DFT results

formula, space group, functional, Sommerfeld coefficient γ [mJ/(mol K²)]
TiVAs, P4/nmm, PBEsol+DMFT, 6.261
YCuO₃, R-3c, PBEsol+DMFT, 4.170